DFT results

Formula  Space group  Theory  Remark  Result
Mg$_3$GeO$_5$  P4/nmm  r²SCAN  -  net moment per formula unit 0.00 μB
CoNi  P-6m2  r²SCAN  -  total spin moment 2.6 μB/formula unit
Cu$_2$FeSnS$_4$  Fmm2  rSCAN  -  total magnetic moment 0.00 μB per formula unit
calcite-type CoCO$_3$  -  HSEsol  in its own antiferromagnetic order  magnetic moment 0.00 μB per formula unit
LuSc3Se4  Pm-3m  r²SCAN  -  net moment 0.00 μB/formula unit
LiTiPtGa  I-4m2  HSE06  -  magnetic moment 0.00 μB per formula unit
θ-Al$_2$O$_3$  -  r2SCAN0  -  net magnetic moment 0.00 μB per formula unit
Heusler TmAu$_2$In  -  PBEsol  other calculations of this phase find no net moment  total magnetic moment 1.39 μB/formula unit
BaY7Mo8F48  R-3  r²SCAN  the magnetic order is undecided  net moment 11.00 μB/formula unit
CuTaVO$_6$  P1  TASK  not the ground state  total magnetic moment per formula unit 1.00 μB
CuC$_2$N$_2$S$_2$  P-1  vdW-DF-C09  -  total spin moment per formula unit 0.00 μB
Li$_5$In$_{10}$As  P4/mmm  r2SCAN+rVV10  -  magnetic moment 0.00 μB per formula unit
ErSeO3Cl  Pnma  HSE06  another spin order may be lower  magnetic moment 3.0 μB/formula unit
Nb$_4$Os$_4$SnSb$_3$  P-43m  r²SCAN  -  net magnetic moment 0.00 μB per formula unit
FeIF  P4$_2$/mmc  r2SCAN+U  -  total magnetic moment 0.00 μB per formula unit
TlCu$_4$Ga$_3$Cl$_{16}$  C222  PBE0  -  magnetic moment per formula unit 0.00 μB
Li$_4$Mn$_3$Ge$_2$P$_6$  C222  r²SCAN  -  magnetic moment per formula unit 4.27 μB
NdFeSi  P4/nmm  r2SCAN+rVV10  4f moments left out  total spin moment 0.00 μB per formula unit
KCuHgF$_6$  P312  r²SCAN  -  net moment 2.00 μB/formula unit
Cs$_4$Sn(SH)$_3$(SeH)$_3$  R3c  HSE06  -  total magnetic moment per formula unit 0.00 μB
CrMo$_2$O$_6$  P4$_2$/mnm  r2SCAN+U  -  net magnetic moment per formula unit 6.00 μB
NaMnSe2  I-4m2  LDA  another spin order may be lower  magnetic moment 3.61 μB/formula unit
Ti$_3$Os$_2$Bi$_2$  I4/mmm  r²SCAN  -  magnetic moment 0.00 μB/formula unit
Cr8Ru  I4/mmm  r²SCAN  -  magnetic moment 0.00 μB per formula unit